Computed values

| compound | space group | method | result |
|---|---|---|---|
| Sc2O2S | P-3m1 | AM05 | volume of the conventional unit cell 66.56 Å³; number of atoms in the cell 5; volume per atom 13.31 Å³ |
| Li24CuNb7O28 | P1 | DFT (r2SCAN) | volume of the conventional unit cell (60 atoms) 595.2 Å³ |